DFT results

Calculations on beryllium telluride (BeTe) (F-43m, #216) with DFT-PBEsol yield a unit cell volume (8 atoms) of 176.1 Å³ and a volume per atom of 22.01 Å³.
With DFT-r2SCAN, we obtain for Hf3CoGa3Ge2 (P-62m) a unit cell volume (Z = 1) of 148.5 Å³ and a volume per atom of 16.50 Å³.
Calculations on laitakarite (Bi4Se3) with vdW-DF3-opt1 yield a unit cell volume (hexagonal axes, 21 atoms) of 629.6 Å³.
Calculations on HfZrCN (P4/mmm, #123) with BLYP yield a unit cell volume of 51.08 Å³, a number of atoms in the cell of 4 and a volume per atom of 12.77 Å³.
Calculations on zinc chromate(VI) (ZnCrO4) (P2/c, #13) with PET-OMAD-S (machine-learned potential) yield a unit cell volume of 118.3 Å³ and a number of atoms in the cell of 12.
Calculations on Zn2GaBiO6 (R3, #146) with TPSSh yield a unit cell volume (hexagonal axes) of 334.2 Å³ and a number of formula units Z of 3.
With DFT-r2SCAN, we obtain for Zr3CoAl3Sn2 (P-62m, #189) a unit cell volume (9 atoms) of 170.5 Å³.
Calculations on Mg4ZnCdO6 (C2, #5) with DFT-PBEsol yield a unit cell volume of 242.5 Å³, a number of atoms in the cell of 24 and a volume per atom of 10.10 Å³.
With r²SCAN-L, we obtain for Sc2CS (R-3m) a unit cell volume (hexagonal axes, 12 atoms) of 182.0 Å³.
With SevenNet-0 (machine-learned potential), we obtain for Sc3GaN4 (C2/m, #12) a unit cell volume of 177.6 Å³ and a number of formula units Z of 2.
With MACE-MPA-0 (machine-learned potential), we obtain for TmCo2Si2 (I4/mmm, #139) a unit cell volume (10 atoms) of 144.0 Å³.
With DFT-PBEsol, we obtain for LaZr3N4 (Pm-3m) a unit cell volume (8 atoms) of 106.4 Å³ and a volume per atom of 13.30 Å³.
With DFT-PBEsol, we obtain for face-centered cubic iridium a unit cell volume of 56.33 Å³ and a number of atoms in the cell of 4.
Calculations on Cs4Zn2SnSi (Amm2, #38) with MS-B86bl yield a unit cell volume of 699.1 Å³ and a number of formula units Z of 2.
Calculations on Ga5NP4 (R3m, #160) with rev-vdW-DF2 yield a unit cell volume (hexagonal axes, 30 atoms) of 570.6 Å³.
Calculations on BaSrCaLaTe4 (P2/m, #10) with DFT-r2SCAN yield a unit cell volume (Z = 1) of 292.7 Å³ and a volume per atom of 36.58 Å³.